DFT results

| crystal | symmetry | case | theory | average phonon linewidth-to-frequency ratio at 300 K from the HSE06 Boltzmann transport equation with the mass of one element altered [%] | off-diagonal share of the phonon thermal conductivity at 300 K in an HSE06 BTE calculation with the mass of one atomic species changed [%] | HSE06-BTE ratio of four-phonon to total scattering for heat-conducting modes at T = 300 K, with the mass of one atomic species altered [%] | κ$_L$-weighted median phonon MFP at 300 K (HSE06 BTE, one element's atomic mass modified) [nm] |
|---|---|---|---|---|---|---|---|
| orthorhombic Cu$_3$Sr$_2$O$_5$ | Cmmm | temperature: 300, mass of: Sr, mass: 226.0 | Boltzmann equation in the hybrid HSE06, with Sr's mass set to 226 | 2.78 | 7.69 | 6.6 | 15.6 |